DFT results

crystal; space group; method; result
Ca6As3O2; I4/mmm; r²SCAN; "elastic shear modulus 32.5 GPa; Young's modulus 82.6 GPa; Poisson's coefficient ν 0.27; density ρ 3.35 g/cm3; B 60.1 GPa; universal anisotropic index 0.28"
cubic SnCo3B; Pm-3m; r²SCAN; "elastic shear modulus 97 GPa; Young's modulus 248 GPa"
orthorhombic NiMgB4; Cmmm; r²SCAN; "elastic shear modulus 119 GPa; Young's modulus 296 GPa; Poisson's coefficient ν 0.25; density ρ 4.05 g/cm3; B 190 GPa; universal anisotropic index 0.72"
tetragonal Al8Zn; I4/mmm; r²SCAN; "elastic shear modulus 46.2 GPa; Young's modulus 119 GPa; Poisson's coefficient ν 0.29; density ρ 3.29 g/cm3; B 92.8 GPa; universal anisotropic index 0.02"